Simulation summary

Ta4CN (C2/m), (111) surface | the study of adsorption in HSE06+D4 (starting from r²SCAN's structures) | E_ads(H) from HSE06+D4 -1.22 eV | E_ads(N) from HSE06+D4 -2.66 eV | ΔE_H* − ΔE_N* at the HSE06-D4 level 1.45 eV